First-principles data

* C5 Mo3 Ti3 (Cm): DFT-LDA unit cell volume 234.4 Å³, number of atoms in the cell 22, volume per atom 10.65 Å³
* FeCo3Ni2 (Cmmm): DFT (PBEsol) unit cell volume 126.6 Å³, number of atoms in the cell 12